Calculated properties

r2SCAN meta-GGA run on intermetallic Li2MgGa in P63/mmc finished: volume of the conventional unit cell = 152.2 Å³, number of formula units Z = 2
optB88-vdW run on Al2Mg3O12Si3 in Ia-3d finished: volume of the conventional unit cell = 1530 Å³, number of formula units Z = 8